First-principles data

At the PBEsol+DMFT level, Hf2TiTaO8 (C2/m) shows a maximum PM-phase persistent d-shell moment of 0.956 μB and a max. d-shell μ_inst of 1.336 μB.
At the PBEsol+DMFT level, Mn2CrB6 (P6/mmm) shows a maximum PM-phase persistent d-shell moment of 1.621 μB and a max. d-shell μ_inst of 2.358 μB.